{"formula": "Cu4 Hg2 Sn1", "sg": "Cmcm, orthorhombic", "xc": "a learned potential, Reuss's bound at 300 K, on a structure that the potential relaxed and DFT didn't", "MLIP-predicted bulk modulus (Reuss average) at 300 K [GPa]": 88.7}